Computed values

We ran r2SCAN on orthorhombic IrMoNb₆ (No. 38) and found that its elastic constant (C44) is 56.0 GPa, its elastic constant (C55) is 113 GPa and its elastic constant (C66) is 64.4 GPa.

When tetragonal Ge₂MnNiSr (No. 119) is calculated with r2SCAN, the elastic constant (C11) is 148 GPa, the elastic constant (C12) is 31.7 GPa, the elastic constant (C13) is 47.6 GPa, the elastic constant (C33) is 107 GPa, the elastic constant (C44) is 51.1 GPa and the elastic constant (C66) is 37.1 GPa.

When tetragonal PSeTh (No. 129) is calculated with r2SCAN, the elastic constant (C11) is 156 GPa, the elastic constant (C12) is 56.1 GPa, the elastic constant (C13) is 70.1 GPa, the elastic constant (C33) is 142 GPa, the elastic constant (C44) is 48.1 GPa and the elastic constant (C66) is 41.2 GPa.

When tetragonal In₈RhSc₂ (No. 123) is calculated with r2SCAN, the elastic constant (C11) is 126 GPa, the elastic constant (C12) is 44.3 GPa, the elastic constant (C13) is 52.4 GPa, the elastic constant (C33) is 123 GPa, the elastic constant (C44) is 27.8 GPa and the elastic constant (C66) is 27.2 GPa.

We ran r2SCAN on Pt4Cu3B3 (I-43d) and found that its elastic constant (C11) is 328 GPa, its elastic constant (C12) is 171 GPa and its elastic constant (C44) is 29.5 GPa.

We ran r2SCAN+rVV10 on Rb2UO2S2 (C2/m) and found that its elastic constant (C44) is 19.7 GPa, its elastic constant (C55) is 13.6 GPa, its elastic constant (C66) is 9.8 GPa, its elastic constant (C15) is 0.1 GPa, its elastic constant (C25) is 2.1 GPa and its elastic constant (C35) is -0.7 GPa.

When monoclinic RhS₆Te₂ (No. 12) is calculated with r2SCAN+rVV10, the elastic constant (C46) is -0.1 GPa.

When oP10-B₄Cr is calculated with r2SCAN, the elastic constant (C44) is 270 GPa, the elastic constant (C55) is 296 GPa and the elastic constant (C66) is 271 GPa.

When ScZr5 (P-62m) is calculated with r2SCAN, the elastic constant (C11) is 154 GPa, the elastic constant (C12) is 50.3 GPa, the elastic constant (C13) is 56.4 GPa, the elastic constant (C33) is 158 GPa and the elastic constant (C44) is 40.2 GPa.

When orthorhombic As₂IrLa (No. 63) is calculated with r2SCAN, the elastic constant (C11) is 174 GPa, the elastic constant (C12) is 81.2 GPa, the elastic constant (C13) is 81.1 GPa, the elastic constant (C22) is 207 GPa, the elastic constant (C23) is 75.3 GPa and the elastic constant (C33) is 197 GPa.

We ran r2SCAN+rVV10 on monoclinic C₈H₆N₃NaO₂ (No. 15) and found that its elastic constant (C46) is 2.1 GPa.

When monoclinic NaO₆ScSi₂ (No. 15) is calculated with r2SCAN, the elastic constant (C11) is 183 GPa, the elastic constant (C12) is 82.3 GPa, the elastic constant (C13) is 50.4 GPa, the elastic constant (C22) is 176 GPa, the elastic constant (C23) is 65.9 GPa and the elastic constant (C33) is 271 GPa.

We ran r2SCAN on hexagonal Cu₂Ti (No. 191) and found that its elastic constant (C11) is 280 GPa, its elastic constant (C12) is 113 GPa, its elastic constant (C13) is 82.0 GPa, its elastic constant (C33) is 248 GPa and its elastic constant (C44) is 41.7 GPa.

When triclinic BaFSbSe₂ (No. 2) is calculated with r2SCAN+rVV10, the elastic constant (C44) is 12.2 GPa, the elastic constant (C55) is 14.1 GPa, the elastic constant (C66) is 15.2 GPa, the elastic constant (C14) is 1.4 GPa, the elastic constant (C15) is 2.8 GPa and the elastic constant (C16) is 0.1 GPa.

We ran r2SCAN on KCa2(HPO4)(H2PO4)3·2H2O (P1) and found that its elastic constant (C11) is 76.1 GPa, its elastic constant (C12) is 28.7 GPa, its elastic constant (C13) is 42.2 GPa, its elastic constant (C22) is 69.7 GPa, its elastic constant (C23) is 30.7 GPa and its elastic constant (C33) is 65.9 GPa.

We ran r2SCAN+rVV10 on hexagonal BaBiPt (No. 187) and found that its elastic constant (C11) is 109 GPa, its elastic constant (C12) is 79.4 GPa, its elastic constant (C13) is 33.0 GPa, its elastic constant (C33) is 59.8 GPa and its elastic constant (C44) is 22.9 GPa.

When orthorhombic CuPdS₃Sb (No. 19) is calculated with r2SCAN, the elastic constant (C44) is 19.8 GPa, the elastic constant (C55) is 31.5 GPa and the elastic constant (C66) is 32.3 GPa.

We ran r2SCAN+rVV10 on monoclinic SbSe₄Te (No. 10) and found that its elastic constant (C46) is -4.2 GPa.

We ran r2SCAN+rVV10 and r2SCAN on Cu2In2Te3S (C2) and found that its elastic constant (C44) is 31.3 GPa, its elastic constant (C55) is 20.6 GPa, its elastic constant (C66) is 32.2 GPa, its elastic constant (C15) is -8.9 GPa, its elastic constant (C25) is -0.2 GPa and its elastic constant (C35) is 8.2 GPa.

We ran r2SCAN+U on monoclinic CrNO₅Ta₂ (No. 4) and found that its elastic constant (C46) is 3.6 GPa.

When orthorhombic PdSn₄ (No. 68) is calculated with r2SCAN, the elastic constant (C11) is 111 GPa, the elastic constant (C12) is 48.6 GPa, the elastic constant (C13) is 40.8 GPa, the elastic constant (C22) is 89.2 GPa, the elastic constant (C23) is 47.9 GPa and the elastic constant (C33) is 106 GPa.

We ran r2SCAN on orthorhombic B₄CrTh (No. 55) and found that its elastic constant (C44) is 209 GPa, its elastic constant (C55) is 212 GPa and its elastic constant (C66) is 198 GPa.

When orthorhombic Mg₆PtRh₅ (No. 71) is calculated with r2SCAN, the elastic constant (C44) is 81.4 GPa, the elastic constant (C55) is 50.6 GPa and the elastic constant (C66) is 81.5 GPa.

We ran r2SCAN+rVV10 on trigonal Cs₂O₃Te (No. 150) and found that its elastic constant (C11) is 40.0 GPa, its elastic constant (C12) is 21.9 GPa, its elastic constant (C13) is 14.0 GPa, its elastic constant (C33) is 37.4 GPa, its elastic constant (C44) is 6.4 GPa and its elastic constant (C14) is -2.3 GPa.

When tetragonal In₄Mg₉ (No. 87) is calculated with r2SCAN, the elastic constant (C16) is -2.1 GPa.

We ran r2SCAN on Ti3Co2Si3 (Cmcm) and found that its elastic constant (C11) is 266 GPa, its elastic constant (C12) is 148 GPa, its elastic constant (C13) is 86.1 GPa, its elastic constant (C22) is 286 GPa, its elastic constant (C23) is 98.7 GPa and its elastic constant (C33) is 333 GPa.

When triclinic Cr₂Mg₂O₇ (No. 2) is calculated with r2SCAN+U, the elastic constant (C24) is 9.9 GPa, the elastic constant (C25) is -2.3 GPa, the elastic constant (C26) is 9.4 GPa, the elastic constant (C34) is 8.1 GPa, the elastic constant (C35) is -3.9 GPa and the elastic constant (C36) is -7.1 GPa.

When Fe4Te3Se (P1) is calculated with r2SCAN+rVV10, the elastic constant (C45) is 0.1 GPa, the elastic constant (C46) is 0.3 GPa and the elastic constant (C56) is 0.1 GPa.

We ran r2SCAN on cubic CRh₃Tm (No. 221) and found that its elastic constant (C11) is 346 GPa, its elastic constant (C12) is 159 GPa and its elastic constant (C44) is 84.3 GPa.

When monoclinic O₂Se₂SnSr₂ (No. 12) is calculated with r2SCAN, the elastic constant (C44) is 18.0 GPa, the elastic constant (C55) is 36.8 GPa, the elastic constant (C66) is 26.1 GPa, the elastic constant (C15) is -6.3 GPa, the elastic constant (C25) is 4.9 GPa and the elastic constant (C35) is -4.2 GPa.

We ran r2SCAN on orthorhombic BaMg₅Si₃ (No. 63) and found that its elastic constant (C11) is 110 GPa, its elastic constant (C12) is 6.6 GPa, its elastic constant (C13) is 35.8 GPa, its elastic constant (C22) is 118 GPa, its elastic constant (C23) is 24.6 GPa and its elastic constant (C33) is 88.7 GPa.

When monoclinic GdK₃O₈P₂ (No. 11) is calculated with r2SCAN, the elastic constant (C11) is 93.5 GPa, the elastic constant (C12) is 25.0 GPa, the elastic constant (C13) is 33.4 GPa, the elastic constant (C22) is 114 GPa, the elastic constant (C23) is 40.1 GPa and the elastic constant (C33) is 147 GPa.